First-principles data

CaRu2As2 (space group No. 139) was studied in r²SCAN, where its highest phonon energy ħω_max equals 36 meV.